Calculated properties

Al3N2P (I-4m2) / HSE06 hybrid DFT (remark: without LO-TO splitting) / highest optical phonon frequency at Γ: 680 cm^-1
CdHg3S4 (P-43m) / r2SCAN meta-GGA (remark: without LO-TO splitting) / highest optical phonon frequency at Γ: 279 cm^-1
Fe3Co3Ni (I4mm) / DFT (PBEsol) (remark: without LO-TO splitting) / highest optical phonon frequency at Γ: 318 cm^-1
KNaZn2Bi2 (P4mm) / HSE06 hybrid DFT (remark: without LO-TO splitting) / highest optical phonon frequency at Γ: 170 cm^-1
Hf2W3 (R-3m) / DFT (PBEsol) (remark: without LO-TO splitting) / highest optical phonon frequency at Γ: 183 cm^-1
Cu2GeS2Te (Imm2), -2% uniaxial strain along [010] / r2SCAN meta-GGA (remark: without LO-TO splitting) / highest optical phonon frequency at Γ: 382 cm^-1
4H-Ge / PET-MAD-S 1.6 (machine-learned potential) (remark: without LO-TO splitting) / highest optical phonon frequency at Γ: 288 cm^-1; vs observed: Ge (diamond type, Fd-3m): highest zone-centre phonon 301 cm⁻¹ (Raman scattering)
CaPd2Zn2 (I4/mmm) / HSE12 (remark: without LO-TO splitting) / highest optical phonon frequency at Γ: 182 cm^-1
U2SbN2 (P-3m1) / DFT (PBEsol) (remark: without LO-TO splitting) / highest optical phonon frequency at Γ: 421 cm^-1
EuFe2P2 (I4/mmm) / r2SCAN meta-GGA (remark: without LO-TO splitting) / highest optical phonon frequency at Γ: 371 cm^-1
VW2CN2 (C2), at 15 GPa / r2SCAN meta-GGA (remark: without LO-TO splitting) / highest optical phonon frequency at Γ: 766 cm^-1
Pt2CdB (P-3m1) / DFT (PBEsol) (remark: without LO-TO splitting) / highest optical phonon frequency at Γ: 489 cm^-1
LiHgBiF6 (P3) / r2SCAN meta-GGA (remark: without LO-TO splitting) / highest optical phonon frequency at Γ: 415 cm^-1
NiAu2Si (I-4m2) / PET-OMat-S (machine-learned potential) (remark: without LO-TO splitting) / highest optical phonon frequency at Γ: 168 cm^-1
Hg5S3Te2 (I-4m2), on the lattice of Cd5S3Te2 / r2SCAN meta-GGA (remark: without LO-TO splitting) / highest optical phonon frequency at Γ: 251 cm^-1
SrPtGa2 (R-3m) / PET-OMat-S (machine-learned potential) (remark: without LO-TO splitting) / highest optical phonon frequency at Γ: 175 cm^-1
Cs2BiOF5 (I4mm), on the lattice of Cs2VOF5 / DFT (PBEsol) (remark: without LO-TO splitting) / highest optical phonon frequency at Γ: 683 cm^-1
Sn3PtS6Se2 (P3m1), +1.2% uniaxial strain along [11-20] / rVV10 (remark: without LO-TO splitting) / highest optical phonon frequency at Γ: 323 cm^-1
CuAl2Se4 (I-42m) / DFT (PBEsol) (remark: without LO-TO splitting) / highest optical phonon frequency at Γ: 396 cm^-1
MgTiIrTl (F-43m) / DFT-LDA (remark: without LO-TO splitting) / highest optical phonon frequency at Γ: 299 cm^-1
VWZn (P3m1) / MACE-MPA-0 (machine-learned potential) (remark: without LO-TO splitting) / highest optical phonon frequency at Γ: 217 cm^-1
Tl2O (R-3m) / r²SCAN+rVV10 (remark: without LO-TO splitting) / highest optical phonon frequency at Γ: 408 cm^-1
Ta4Nb4NiPd3 (I4mm) / r2SCAN meta-GGA (remark: without LO-TO splitting) / highest optical phonon frequency at Γ: 254 cm^-1
TiPtSi (F-43m), +1% biaxial strain in the (001) plane / DFT (PBEsol) (remark: without LO-TO splitting) / highest optical phonon frequency at Γ: 302 cm^-1